First-principles data

## ordered PbS0.5Te0.25Se0.25, two-dimensional crystal
SevenNet-l3i5 (machine-learned potential) results
E_f: -0.44 eV per atom

## Sc6TeO12 [R-3]
HSE06 results
calculated electronic band gap: 5.47 eV

## Zr3Ru4Ga [P4/mmm], strontium dissolved at low concentration
PBEsol results
dissolution energy of strontium: 2.18 eV
enthalpy of solution of Sr at saturation: 2.20 eV
misfit volume of Sr: 13.0 Å3

## TiAs [P213], (001) surface, 10.0 Å film
r2SCAN results
surface energy per unit area: 1.13 J/m2

## Sc2NiCu3 [R-3m]
r2SCAN results
compression modulus: 127 GPa

## MoBr4Cl [P-1]
r²SCAN+U+rVV10 results
mass per unit volume: 4.39 g/cc
energy relative to competing phases: 132 meV/atom

## FeAmI6 [C2/m]
r²SCAN+U+rVV10 results
electronic DOS at the Fermi energy: 0.51 per eV per atom

## Nb2Mn [I4/mmm]
r2SCAN results
shear elastic modulus: 75 GPa
E-modulus: 202 GPa

## VB(001) on a WSe2(0001) substrate
r²SCAN+rVV10 results
remark: this method failed a lab check: work of separation
work of separation (WoS): 0.98 J/m2

## Ti2TaW [Imma]
r2SCAN results
400–700 nm absorption cross section per volume of a sphere in water in the small-particle limit: 14 μm²/μm³
700–1350 nm absorption cross section per volume of a sphere in water in the small-particle limit: 5.3 μm²/μm³

## ordered CdSe0.5Te0.5 [P3m1]
GAM results
wavenumber of the lowest-lying optical phonon at the Brillouin zone centre (negative if imaginary): 14.05 cm^-1

## NaLi2PO4 [Pnma], at 300 K
r2SCAN results
phonon thermal conductivity (κph): 4.7 W/m·K
κL (isotopically pure): 4.7 W/m·K
lattice thermal conductivity κL for 100 nm grains: 3.6 W/m·K
lattice thermal diffusivity (D_lat): 1.7 mm²/s
isochoric heat capacity Cv: 2.68 MJ/(m³ K)
heat-capacity-weighted anharmonic linewidth-to-frequency ratio in percent: 2.5

## NbV4Mo [F-43m]
r2SCAN results
E_f: -0.05 eV per atom

## Ta2CrMn2Fe [C2/m]
MACE-MPA-0 (machine-learned potential) results
cell volume per atom: 13.3 Å^3/atom

## MnFe2Rh3 [P4/mmm]
r2SCAN results
remark: metallic, and in good metals electrons carry most of the heat
ratio of bulk modulus to shear modulus: 1.84
longitudinal sound velocity vL: 5.94 km s⁻¹
vt: 3.34 km s⁻¹
Debye velocity: 3.71 km s⁻¹
Debye temperature (ΘD): 462 K
glass limit of κ_lat: 1.2 W/m·K

## BeSiP2 [I-42d]
r²SCAN with spin–orbit coupling results
ni(900 K): 1.7e+16 per cm³

## CaLuThB3N6 [P-1]
r2SCAN results
compression modulus: 157 GPa

## Ag2SiS3 [P21/c]
r2SCAN results
wavenumber of the lowest-lying optical phonon at the Brillouin zone centre (negative if imaginary): 26.73 cm^-1
ε∞ (isotropic average): 5.807
orientationally averaged refractive index in the long-wavelength limit: 2.410

## In2SnO5 [Cmcm], aluminum replacing tin
r²SCAN with HSE06 band edges results
remark: further charges may be stable
number of singly occupied orbitals in the +1 charge state: 0.00
number of singly occupied orbitals in the 0 charge state: 1
number of singly occupied orbitals in the -1 charge state: 0.00

## AgBiOF2 [Cmcm]
r2SCAN results
remark: without LO-TO splitting
highest optical phonon frequency at Γ: 477 cm^-1

## CuSCN [Pbca]
LAK results
E_f: 0.08 eV per atom

## amorphous Te-Sb-Ag (33.6 at.% Sb and 3.9 at.% Ag, balance Te)
r²SCAN+rVV10 results
remark: a learned potential made the glass
harmonic vibrational heat capacity per unit mass at 500 K: 0.198 kJ/(kg K)
harmonic vibrational heat capacity per unit mass at 600 K: 0.199 kJ/(kg K)

## SrInSe2 [P1]
r²SCAN+rVV10 results
cell volume per atom: 31.4 Å^3/atom

## Co4Ni [I4/m], (110)-oriented surface, terminated by a half layer of Ni, with Co beneath
r2SCAN results
site-projected magnetic moment of the outermost Ni atoms: 0.86 μ_B
site-projected magnetic moment of the outermost Co atoms: 2.07 μ_B